## Ca2Sc2Sn2O [I4/mmm]
DFT-r2SCAN results
D(E_F) with spin-orbit interaction: 0.09 per eV per atom

## Ba2Sr6Au [Fm-3m]
DFT-r2SCAN results
D(E_F) with spin-orbit interaction: 1.03 per eV per atom

## Ca2Ag2Sn [C2/c]
DFT-r2SCAN results
D(E_F) with spin-orbit interaction: 0.24 per eV per atom

## ScIrPt2 [P4/mmm]
DFT-r2SCAN results
D(E_F) with spin-orbit interaction: 0.61 per eV per atom
cohesive energy with SOC: 6.08 eV/atom

## AuSnF [C2]
DFT-r2SCAN results
D(E_F) with spin-orbit interaction: 0.20 per eV per atom

## La4Pd2Sn5 [C2/m]
DFT-r2SCAN results
D(E_F) with spin-orbit interaction: 0.50 per eV per atom

## Pt2Ag3Au3 [Immm]
DFT-r2SCAN results
D(E_F) with spin-orbit interaction: 0.41 per eV per atom

## Ti4MnSb2 [I4/mcm]
DFT-r2SCAN results
D(E_F) with spin-orbit interaction: 0.41 per eV per atom

## La2Au3Ga [Pmm2]
DFT-r2SCAN results
D(E_F) with spin-orbit interaction: 0.58 per eV per atom

## WGa12Al6 [R-3]
DFT-r2SCAN results
D(E_F) with spin-orbit interaction: 0.33 per eV per atom

## CeAuBi2 [P4/nmm]
r²SCAN+rVV10 results
D(E_F) with spin-orbit interaction: 0.42 per eV per atom

## MgPtAl2 [Cmcm]
DFT-r2SCAN results
D(E_F) with spin-orbit interaction: 0.30 per eV per atom
cohesive energy with SOC: 4.27 eV/atom

## Ti5WIn2 [I4/mmm]
DFT-r2SCAN results
D(E_F) with spin-orbit interaction: 0.57 per eV per atom

## CaRuPtGe2 [I-4m2]
DFT-r2SCAN results
D(E_F) with spin-orbit interaction: 0.28 per eV per atom

## CsPo2O6 [Fd-3m]
DFT-r2SCAN results
D(E_F) with spin-orbit interaction: 0.05 per eV per atom

## CePu2I6 [C2/m]
r²SCAN+rVV10 results
D(E_F) with spin-orbit interaction: 0.96 per eV per atom